DFT results

Compound; Space group; Theory; Li phonon band center [cm-1]; Ni phonon band center [cm-1]; P phonon band center [cm-1]; O phonon band center [cm-1]
LiNi2P3O10; P21/m; r²SCAN+U; 314; 212; 646; 537